DFT results

Formula	Space group	Method	Result
ordered Mg0.2Zn0.8Zr	P4/mmm	DFT (r2SCAN)	zirconium 4d occupation number per atom 3.5; occupied Zr 4d band centre relative to EF -1.60 eV; zinc 3d occupation number per atom 9.9; occupied Zn 3d band centre relative to EF -7.27 eV
LaPdBN	P4/nmm	DFT (r2SCAN)	boron 2p occupation number per atom 2.0; occupied B 2p band centre relative to EF -4.81 eV; nitrogen 2p occupation number per atom 3.9; occupied N 2p band centre relative to EF -4.58 eV
SrNi3Zn6	R3m	DFT (r2SCAN)	nickel 3d occupation number per atom 9.1; occupied Ni 3d band centre relative to EF -1.54 eV; zinc 3d occupation number per atom 10; occupied Zn 3d band centre relative to EF -7.41 eV
Y3Ni4Sn4	Immm	DFT (r2SCAN)	tin 5p occupation number per atom 3.1; occupied Sn 5p band centre relative to EF -2.88 eV